Computed values

Crystal & Space group & Functional & Unit cell volume [Å³] & Number of formula units Z \\
\hline
O$_{6}$Rb$_{3}$RhSr$_{2}$ & #12 & DFT-r2SCAN & 409.9 & 2 \\